Calculated properties

crystal & space group & system & theory & remark & result \\
\hline
monoclinic CuGaOS & P2$_{1}$/c & gallium monovacancy (V$_\text{Ga}$), in the growth environment that most promotes this defect & r²SCAN with HSE06 band edges & further charges may be stable & defect formation energy at the valence band maximum (q = -2) 4.08 eV; defect formation energy at the valence band maximum (q = -3) 4.77 eV \\
LaV2O6(IO3) & Pbcm & O vacancy, site 4d at 0.48 1.0 0.25, in equilibrium with the phases into which the crystal would decompose & r²SCAN with HSE06 band edges & - & defect formation energy at the valence band maximum (q = +2) -1.94 eV; defect formation energy at the valence band maximum (q = +1) -0.23 eV; defect formation energy at the valence band maximum (q = 0) 1.75 eV; defect formation energy at the valence band maximum (q = -1) 4.98 eV \\